{"formula": "W2B", "sg": "#140", "xc": "r2SCAN-L", "density of states within about 0.2 eV of the Fermi level [states/eV per atom]": 0.565}
{"formula": "BaLa3", "sg": "#123", "case": "(110) facet, t_film = 7.9 Å", "xc": "r2SCAN+SOC", "density of states within about 0.2 eV of the Fermi level [states/eV per atom]": 1.666}
{"formula": "TiTe2", "sg": "#186", "case": "ε_biax = +3% in the (0001) plane", "xc": "HSE06+D3(BJ)", "density of states within about 0.2 eV of the Fermi level [states/eV per atom]": 0.335, "energy relative to the unstrained cell [meV/atom]": 11.93, "mean in-plane stress, positive in tension [GPa]": 2.670}
{"formula": "Pb5C2Ge3", "sg": "#160", "xc": "HSE06", "density of states within about 0.2 eV of the Fermi level [states/eV per atom]": 0.159}